Task: estimate the DFT-PBEsol result for rhombohedral CdHgZn2S4 (R3m, #160) (remark: without LO-TO splitting).
Answer: maximum zone-center phonon frequency (no LO-TO splitting) 331 cm-1

Q: What does r2SCAN+rVV10 give for Ag3NbTe2Se2 (Cmm2)?
A: The second-order elastic constant C11 is 42.9 GPa, the second-order elastic constant C12 is 21.1 GPa, the second-order elastic constant C13 is 11.8 GPa, the second-order elastic constant C22 is 41.2 GPa, the second-order elastic constant C23 is 12.0 GPa and the second-order elastic constant C33 is 47.9 GPa.